| formula | symmetry | theory | remark | result |
|---|---|---|---|---|
| NiZrGeAs | P4/nmm | TASK | doubtful: the run may have ended in a false, metastable or unconverged electronic or spin state | total spin moment per formula unit 0.31 μB |
| CuCoAuSe3 | P21/m | r2SCAN+rVV10 | - | total spin moment per formula unit 0.00 μB |
| Y2IrGe | P21/m | r2SCAN | - | net magnetic moment 0.00 μB/formula unit |
| CuNi2(HPO4)2(OH)2 | P21/c | r2SCAN | - | total magnetic moment per formula unit 0.00 μB |